Calculated properties

AlInTe3 (P2_1/m, no. 11)
functional: MACE-MPA-0+D3(BJ) (machine-learned potential)
volume of the unit cell: 324.5 Å³
number of atoms in the cell: 10

InAlPSb (R3m)
functional: PBEsol
volume of the unit cell (hexagonal axes, 12 atoms): 326.5 Å³

BiSr2Cs2As (P4mm, no. 99)
functional: r2SCAN+rVV10
volume of the unit cell: 268.1 Å³
number of formula units Z: 1
volume per atom: 44.69 Å³

HfLi2P2 (P-3m1, no. 164)
functional: PBEsol
volume of the unit cell (Z = 1): 81.43 Å³

CdO (Fm-3m)
functional: PBEsol
volume of the unit cell: 103.2 Å³
number of formula units Z: 4

Ru2Np (Fd-3m, no. 227)
functional: rVV10
remark: doubtful
volume of the unit cell: 431.2 Å³
number of formula units Z: 8

In3Al3P2As3Sb (Pmm2, no. 25)
functional: PBEsol
volume of the unit cell: 304.8 Å³
number of formula units Z: 1

AlP (P42/mnm)
functional: PET-OMat-S+D3(BJ) (machine-learned potential)
volume of the unit cell: 169.5 Å³
number of atoms in the cell: 8
volume per atom: 21.19 Å³

AuBe (P213)
functional: PBEsol
volume of the unit cell: 101.0 Å³
number of formula units Z: 4

CrLi3F6 (Pna2_1, no. 33)
functional: r2SCAN+U
volume of the unit cell (Z = 4): 395.6 Å³
volume per atom: 9.890 Å³

NaAc2WO6 (R-3)
functional: r2SCAN+U
volume of the unit cell (hexagonal axes): 421.5 Å³
number of formula units Z: 3

cubic barium zirconium oxide (Pm-3m, no. 221)
functional: vdW-DF-C09
volume of the unit cell: 73.64 Å³
number of formula units Z: 1

ZrZnK2Se4 (Fddd, no. 70)
functional: r2SCAN+rVV10
volume of the unit cell: 1945 Å³
number of formula units Z: 8
volume per atom: 30.39 Å³

CdMn5Cl12 (C2/m)
functional: r2SCAN+U+rVV10
volume of the unit cell (Z = 2): 833.8 Å³

AlScP2 (P3m1, no. 156)
functional: r2SCAN+rVV10
volume of the unit cell (4 atoms): 80.36 Å³
volume per atom: 20.09 Å³

NbBaLiS4 (I-4, no. 82)
functional: PBE
volume of the unit cell: 385.8 Å³
number of atoms in the cell: 14

Ti7ScLa24O48 (Cm, no. 8)
functional: r2SCAN+U
volume of the unit cell (Z = 2): 2582 Å³

calcium tantalum gallium silicate (P321, no. 150)
functional: HSE06
volume of the unit cell (Z = 1): 285.2 Å³
volume per atom: 12.40 Å³

Cd4Mg3ZnO8 (P1)
functional: r2SCAN
volume of the unit cell (16 atoms): 222.6 Å³
volume per atom: 13.92 Å³

Sc2BiF3 (P2/m, no. 10)
functional: r2SCAN+rVV10
volume of the unit cell (Z = 13): 1510 Å³

CdPb4TeSe4 (I4/m, no. 87)
functional: PBEsol
volume of the unit cell (20 atoms): 563.5 Å³

In4CdZn3La4Mg4 (P-43m, no. 215)
functional: r2SCAN
volume of the unit cell: 398.6 Å³
number of formula units Z: 1
volume per atom: 24.91 Å³

TaMoPd2 (Cmmm)
functional: MS-B86bl
volume of the unit cell: 123.0 Å³
number of atoms in the cell: 8

Al4CuIr (P4/mmm, no. 123)
functional: PBEsol
volume of the unit cell (6 atoms): 99.56 Å³
volume per atom: 16.59 Å³

AlIn4PSb4 (R3m, no. 160)
functional: PET-OMAD-S (machine-learned potential)
volume of the unit cell (hexagonal axes, 30 atoms): 944.5 Å³
volume per atom: 31.48 Å³

gold monosulfide (C2/m, no. 12)
functional: r2SCAN+rVV10
volume of the unit cell: 167.4 Å³
number of formula units Z: 4

Co4RhRuSc2C2 (I4/mmm, no. 139)
functional: r2SCAN
volume of the unit cell (20 atoms): 241.1 Å³

HgPtO2 (P2_1/c, no. 14)
functional: PBEsol
volume of the unit cell (Z = 2): 119.0 Å³
volume per atom: 14.88 Å³

InPS4 (Pc, no. 7)
functional: r2SCAN+rVV10
volume of the unit cell (Z = 2): 286.3 Å³
volume per atom: 23.86 Å³

cobaltous chromate (Pnma, no. 62)
functional: PBEsol
volume of the unit cell: 248.2 Å³
number of formula units Z: 4
volume per atom: 10.34 Å³

Al2Sc3N5 (C2/m, no. 12)
functional: PBEsol
volume of the unit cell: 201.5 Å³
number of formula units Z: 2

RhAlO2 (R-3m, no. 166)
functional: r2SCAN
volume of the unit cell (hexagonal axes): 120.6 Å³
number of atoms in the cell: 12
volume per atom: 10.05 Å³